Computed values

Compound & Symmetry & Case & Method & C-site substitutional solution enthalpy of Te [eV] & Solution energy of Te on the C site at saturation [eV] & Misfit volume of substitutional tellurium on the carbon sublattice [Å3] \\
\hline
Ti$_2$V$_2$C$_3$ & C2/m & dilute Te impurity & r²SCAN & 5.93 & 6.94 & 16.7 \\